Simulation summary

SiO2 (C2221), at 6 GPa / r2SCAN (remark: doubtful: two programs disagree under PBEsol) / mean linear thermal expansivity at room temperature 8.060 ppm/°C / average Grüneisen parameter at room temperature 0.633; vs experiment: SiO2 (amorphous, fused silica) at ambient pressure: linear thermal expansion coefficient 0.57 10⁻⁶/K (273 to 473 K); SiO2 (quartz, P3121) at ambient pressure: Grüneisen parameter 0.675 (298 K)